DFT results

We ran HSE06 hybrid DFT on the sulfur–oxygen complex (SN–ON) in zinc-blende BN and found that its trap level Et − Ev (0/2+) is 4.33 eV and its trap depth Ec − Et (0/2+) is 1.47 eV.
We ran r²SCAN with HSE06 band edges on interstitial H in MgB7 (Imma) and found that its trap level Et − Ev (-/+) is 2.02 eV and its trap depth Ec − Et (-/+) is 0.13 eV.
We ran r2SCAN meta-GGA on the oxygen–carbon complex (Oᵢ–C_Al) in alpha-Al₂O₃ (remark: some electrons of C_Al–O_i(-5) may be the host's own; C_Al–O_i(-5) may not be converged; C_Al–O_i(-7) is lower with its parts further apart; the host may rearrange around C_Al–O_i(-7); some electrons of C_Al–O_i(-7) may be the host's own; C_Al–O_i(-7) may not be converged) and found that its trap level Et − Ev (7-/5-) is 6.82 eV.
We ran PBE0 on the gallium–gallium complex (GaHf–GaHf) in ZrHfO₄ (Pc) (long-range-ordered alloy) (remark: some electrons of Ga_Hf–Ga_Hf(-4) may be the host's own) and found that its trap level Et − Ev (4-/2-) is 5.66 eV.
When Si on P's site in CdP2 (Pna21) (site 4a at 0.12 0.44 0.35) is calculated with DD-RSH-CAM, the trap level Et − Ev (0/+) is 0.24 eV, the trap depth Ec − Et (0/+) is 1.93 eV, the trap level Et − Ev (-/0) is 0.74 eV and the trap depth Ec − Et (-/0) is 1.43 eV.
When C on N's site in ZnAl2GeN4 (I-42m) is calculated with DD-RSH-CAM, the trap level Et − Ev (2+/3+) is 0.29 eV, the trap depth Ec − Et (2+/3+) is 4.59 eV, the trap level Et − Ev (0/2+) is 0.94 eV, the trap depth Ec − Et (0/2+) is 3.94 eV, the trap level Et − Ev (-/0) is 2.31 eV and the trap depth Ec − Et (-/0) is 2.57 eV.
We ran DD-RSH-CAM on tin replacing antimony (SnSb) in triclinic Sb₂S₃ (P1̄) (Wyckoff site 2i, x = 0.39, y = 0.37, z = 0.83) and found that its trap level Et − Ev (0/+) is 1.11 eV, its trap depth Ec − Et (0/+) is 1.62 eV, its trap level Et − Ev (-/0) is 1.16 eV and its trap depth Ec − Et (-/0) is 1.57 eV.
We ran r2SCAN meta-GGA on the indium–calcium complex (InHf–CaHf) in monoclinic HfO₂ (remark: the host may rearrange around Ca_Hf–In_Hf(0); the host may rearrange around Ca_Hf–In_Hf(-1)) and found that its trap level Et − Ev (-/0) is 0.28 eV.